When Pb6Cd4Se4TeS5 [No. 6] is calculated with DFT (r2SCAN), the volume of the unit cell is 518.8 Å³ and the number of formula units Z is 1. We ran SevenNet-0 (machine-learned potential) on Cu3SbTe4 [No. 215] and found that its unit cell volume (Z = 1) is 232.8 Å³ and its volume per atom is 29.10 Å³. When Ti4ZnSn [No. 12] is calculated with DFT (r2SCAN), the unit cell volume is 206.6 Å³ and the number of formula units Z is 2. When double perovskite Cs2BiInBr6 [No. 225] is calculated with r²SCAN+rVV10, the volume of the unit cell is 1588 Å³ and the number of formula units Z is 4. When InReS3 [No. 119] is calculated with r²SCAN+rVV10, the cell volume is 890.0 Å³ and the number of formula units Z is 8. When Ag2ZnIn [Fm-3m] is calculated with r²SCAN+rVV10, the volume of the unit cell is 278.2 Å³, the number of atoms in the cell is 16 and the volume per atom is 17.39 Å³. When PtNiGeSi [No. 31] is calculated with PET-MAD-S 1.6 (machine-learned potential), the unit-cell volume (Z = 2) is 114.4 Å³ and the volume per atom is 14.30 Å³. We ran DFT-LDA on C10H10Br2O2 [No. 9] and found that its cell volume (Z = 4) is 964.4 Å³ and its volume per atom is 10.05 Å³. When LaNi5H6 [No. 156] is calculated with DFT (r2SCAN), the cell volume (12 atoms) is 103.4 Å³. We ran DFT (PBE) on Cd2ZnTe3 [No. 44] and found that its unit-cell volume (Z = 2) is 406.2 Å³. We ran DFT (PBE) on rock-salt TiC [Fm-3m] and found that its unit cell volume is 81.52 Å³, its number of atoms in the cell is 8 and its volume per atom is 10.19 Å³. We ran DFT (r2SCAN) on TaW2GeC [No. 63] and found that its volume of the conventional unit cell (20 atoms) is 275.6 Å³.